First-principles data

amorphous Fe67Y18B15
functional: r2SCAN meta-GGA
remark: a learned potential made the glass
S_vib(300 K): 3.50 k_B per atom
ZPE: 41.9 meV per atom

alpha-Na3PO4 (space group P-421c, tetragonal)
functional: r2SCAN meta-GGA
phonon contribution to the entropy (T = 50 K): 11.2 J/(mol K)
phonon contribution to the entropy (T = 100 K): 45.6 J/(mol K)
phonon contribution to the entropy (T = 200 K): 114.4 J/(mol K)
phonon contribution to the entropy (T = 298 K): 168.8 J/(mol K)
phonon contribution to the entropy (T = 600 K): 284.8 J/(mol K)
phonon contribution to the entropy (T = 1000 K): 380.0 J/(mol K)
measured: standard entropy 41.54 cal/(mol K) (298.15 K, adiabatic calorimetry)

VCo3 (space group R-3m), (0001) surface, 13.9 Å film
functional: PBEsol+DMFT
Sommerfeld constant: 22.584 mJ/(mol K²)

rhombohedral TiNi (space group R-3m, rhombohedral)
functional: PBEsol+DMFT
Sommerfeld constant: 5.326 mJ/(mol K²)

yavapaiite (KFe(SO4)2)
functional: r²SCAN+U
molar heat capacity at constant volume at 50 K: 44 J/(mol K)
molar heat capacity at constant volume at 100 K: 96 J/(mol K)
molar heat capacity at constant volume at 200 K: 158 J/(mol K)
molar heat capacity at constant volume at 298 K: 198 J/(mol K)
molar heat capacity at constant volume at 600 K: 258 J/(mol K)
molar heat capacity at constant volume at 1000 K: 282 J/(mol K)

monoclinic FeCo2Ge4 (space group C2/m, monoclinic), +2.4% biaxial strain parallel to (001)
functional: PBEsol+DMFT
Sommerfeld constant: 24.563 mJ/(mol K²)

orthorhombic CoCu3 (space group Cmmm, orthorhombic)
functional: PBEsol+DMFT
Sommerfeld constant: 30.840 mJ/(mol K²)

hexagonal Co3Cu (space group P63/mmc, hexagonal)
functional: PBEsol+DMFT
Sommerfeld constant: 141.20 mJ/(mol K²)

Y3RhAu (space group P21/c)
functional: r2SCAN meta-GGA
energy above hull (E_hull): 32 meV per atom
cohesive energy: 5.00 eV per atom
N(E_F): 0.73 per eV per atom
Sommerfeld parameter γ from the bare DOS at E_F: 8.60 mJ/(mol K²)
crystal density: 7.45 g/cc
formation energy with SOC: -0.773 eV per atom

tetragonal Ta4Rh5 (space group I4/mmm, tetragonal)
functional: r2SCAN meta-GGA
energy above hull (E_hull): 24 meV per atom
cohesive energy: 7.10 eV per atom
N(E_F): 0.79 per eV per atom
Sommerfeld parameter γ from the bare DOS at E_F: 16.74 mJ/(mol K²)
crystal density: 14.75 g/cc
formation energy with SOC: -0.544 eV per atom

Hf2Ni21B6 (space group Fm-3m)
functional: r2SCAN meta-GGA
energy above hull (E_hull): 0.0 meV per atom
cohesive energy: 5.47 eV per atom
N(E_F): 0.66 per eV per atom
Sommerfeld parameter γ from the bare DOS at E_F: 45.0 mJ/(mol K²)
crystal density: 9.55 g/cc
formation energy with SOC: -0.377 eV per atom

tetragonal MgHf2Ti (space group P4/mmm, tetragonal)
functional: r2SCAN meta-GGA
energy above hull (E_hull): 65 meV per atom
cohesive energy: 4.73 eV per atom
N(E_F): 0.94 per eV per atom
Sommerfeld parameter γ from the bare DOS at E_F: 8.84 mJ/(mol K²)
crystal density: 8.47 g/cc
formation energy with SOC: 0.055 eV per atom

hexagonal Hf3RhAu2Al3 (space group P-62m, hexagonal), (10-10) facet, film thickness 5.8 Å
functional: PBEsol+DMFT
Sommerfeld constant: 17.073 mJ/(mol K²)

cubic HfCoPtIn (space group F-43m, cubic)
functional: r2SCAN meta-GGA
energy above hull (E_hull): 20 meV per atom
cohesive energy: 5.44 eV per atom
N(E_F): 0.26 per eV per atom
Sommerfeld parameter γ from the bare DOS at E_F: 2.48 mJ/(mol K²)
crystal density: 13.56 g/cc
formation energy with SOC: -0.644 eV per atom

Cr2IrC (space group R3m)
functional: r2SCAN meta-GGA
energy above hull (E_hull): 57 meV per atom
cohesive energy: 5.50 eV per atom
N(E_F): 0.69 per eV per atom
Sommerfeld parameter γ from the bare DOS at E_F: 6.52 mJ/(mol K²)
crystal density: 11.79 g/cc
formation energy with SOC: -0.072 eV per atom

monoclinic Cu3AsSeS3 (space group Cm, monoclinic)
functional: r2SCAN meta-GGA
phonon contribution to the entropy (T = 50 K): 32.0 J/(mol K)
phonon contribution to the entropy (T = 100 K): 92.0 J/(mol K)
phonon contribution to the entropy (T = 200 K): 193.6 J/(mol K)
phonon contribution to the entropy (T = 298 K): 264.8 J/(mol K)
phonon contribution to the entropy (T = 600 K): 398.4 J/(mol K)
phonon contribution to the entropy (T = 1000 K): 499.2 J/(mol K)